crystal  symmetry  functional  result
BaSb2B2O7  R32  AM05  unit cell volume (hexagonal axes, 36 atoms) 497.8 Å³
Ge5S3Te2  #12  SevenNet-l3i5 (machine-learned potential)  unit cell volume 457.9 Å³; number of formula units Z 2
Rh2Sb  #194  MACE-MPA-0 (machine-learned potential)  unit cell volume 109.6 Å³; number of formula units Z 2; volume per atom 18.27 Å³
Mo3Cu2Al  #123  r2SCAN meta-GGA  unit cell volume (Z = 1) 84.46 Å³
TlSb  #186  r2SCAN+rVV10  unit cell volume (4 atoms) 147.0 Å³
FeIr3  #139  r2SCAN meta-GGA  unit cell volume 110.3 Å³; number of atoms in the cell 8
TiAlO3  #62  PET-OMat-S (machine-learned potential)  unit cell volume 186.3 Å³; number of atoms in the cell 20
WV3C4  Pmm2  DFT (PBEsol)  unit cell volume 74.81 Å³; number of atoms in the cell 8